DFT results

formula; symmetry; theory; result
Ga2AlAs3; P3m1; r2SCAN; cell volume (6 atoms) 136.8 Å³
ReCoBe; Imma; r2SCAN; "cell volume V 126.8 Å³; number of formula units Z 4"
Na2Cr2SnSe6; C2/m; r2SCAN; unit cell volume (22 atoms) 517.7 Å³
BaGdAuS3; Cmcm; r2SCAN; volume of the conventional unit cell (24 atoms) 589.7 Å³
TlCu2S2; I4/mmm; r2SCAN; unit cell volume (10 atoms) 192.4 Å³
NiCuAl2; P4/mmm; PBE; "unit-cell volume 50.72 Å³; number of atoms in the cell 4"
Zr4FeGa; P4/mcc; PET-OMat-S (machine-learned potential); "unit cell volume (Z = 2) 237.1 Å³; volume per atom 19.75 Å³"
Ac4AsPH4Br2; C2/m; PBEsol; "cell volume (24 atoms) 520.8 Å³; volume per atom 21.70 Å³"